TaRh3Sr8O16 (I-4, tetragonal) was studied in r2SCAN, where its shear modulus equals 62.0 GPa, its Young's modulus equals 162 GPa, its Poisson ratio equals 0.30, its density equals 6.17 g/cm³, its hydrostatic bulk modulus equals 137 GPa and its universal anisotropy index equals 0.32.
PuBa2RbO6 (P21/c, monoclinic) was studied in r²SCAN+U, where its volume equals 19 Å³ per atom.
SbBS (R-3m, rhombohedral) was studied in r²SCAN+rVV10, where its volume equals 18 Å³ per atom.
Within r2SCAN, VRh3Zn2 (P4/mmm) is found to have a log moment slope with log volume of 2.28 and a hydrostatic bulk modulus of 208 GPa.
Within r²SCAN+U, NiTi2O10P2 (P21/c, monoclinic) (at T = 300 K) is found to have a cubic forces at classical thermal displacements percent of harmonic of 13, a four phonon percent of heat carrying phonons scattering of 9 and a tunnelling percent of conductivity of 9.
Within r2SCAN, InTaTi2 (P4/mmm, tetragonal) is found to have an elastic Debye temperature of 319.6 K.
Within HSE06, BiGdTe3 (R3m, rhombohedral) is found to have a calculated least direct gap of 1.42 eV.
CuSeO4 (C2/c) (at 600 K) was studied in r2SCAN, where its cubic forces at classical thermal displacements percent of harmonic equals 23, its four phonon percent of heat carrying phonons scattering equals 26 and its tunnelling percent of conductivity equals 18.
Within r2SCAN, sodium bifluoride (R-3m, rhombohedral) is found to have a highest phonon frequency of 2125 cm-1, a highest longitudinal phonon frequency at gamma of 2123 cm-1, a mean phonon frequency of 507 cm-1, a Debye temperature of the mean phonon frequency of 973 K, a widest phonon gap of 531 cm-1 and a zero point energy of 94.3 meV/atom.
MnPd12Pt3 (P4/mmm) was studied in r2SCAN, where its magnetic moment equals 0.6 μB per atom.
VGe (Cmcm, orthorhombic) was studied in r2SCAN, where its bulk modulus equals 118 GPa.
Within r2SCAN, Sc2CaSe4 (I422, tetragonal) is found to have a volume of 28 Å³ per atom.